Calculated properties

According to DFT-PBEsol, CdAl4Sb4Se [R3m] has a lowest ω_opt(Γ) (< 0 if imaginary) of 30.85 cm⁻¹. According to DFT-r2SCAN, B3NbSc [Cmcm, orthorhombic] has a calculated band gap of 0.00 eV. At the DFT-r2SCAN level, NaO5S3U3 [P-62m, hexagonal] shows a VB1–VB2 splitting in the spin channel of the VBM of 0.04 eV. According to PBEsol+DMFT, HfVGa [P4/nmm] has a long-time d-shell moment in the paramagnet (maximum over sites) of 0.369 μB, a max. instantaneous d moment of 1.935 μB and a quasiparticle mass renormalisation of 1.251. At the DFT-r2SCAN level, IrNiRhV [Pmmm, orthorhombic] shows a reflectance at a wavelength of 450 nm of 69 %, a reflectance at a wavelength of 550 nm of 71 %, a reflectance at a wavelength of 633 nm of 71 % and a reflectance at a wavelength of 650 nm of 71 %. At the DFT (LDA) level, a (110)-oriented surface of Cr4N [Fdd2, orthorhombic] (9.4 Å film) (remark: doubtful: it includes the strain energy of another functional's geometry) shows a specific surface energy of 3.21 J m⁻². According to DFT-r2SCAN, dilute-limit Ir incorporation in N4ScZr5 [C2/m, monoclinic] has a solution enthalpy ΔH_sol of iridium of 1.76 eV, a heat of solution of iridium at its solubility limit of 3.81 eV and a volume change per Ir solute atom of 17.4 Å3. According to PET-OMat-S (machine-learned potential), CdHg2STe3Zn [Amm2, orthorhombic] (-2.4% biaxial strain in the (001) plane, other dimensions held) has a lowest ω_opt(Γ) (< 0 if imaginary) of 14.86 cm⁻¹. According to DFT-r2SCAN, a (110)-oriented surface of HgS4Zn3 [Pmn2_1, orthorhombic] (terminated by HgS over ZnS) has a direction-averaged surface stress (tensile positive) of 0.0 N/m. At the HSE06+BSE level, C2H12B2N2 [P2_1/c, monoclinic] shows an Eb^exc of the direct-exciton ground state of 1.375 eV, a spectral position of the lowest-energy bright exciton of 6.464 eV and a RI at 589 nm (incl. excitons) of 1.756. At the HSE12 level, a 2D sheet of PtSSe [C2/m, monoclinic] (1 layer) shows a surface electron affinity (EA) of 4.19 eV. According to r²SCAN+rVV10, F6Pt [Pnma, orthorhombic] has a platinum 5d density of states at the Fermi energy per eV per platinum atom of 2.44 and a fluorine 2p density of states at the Fermi energy per eV per fluorine atom of 0.61.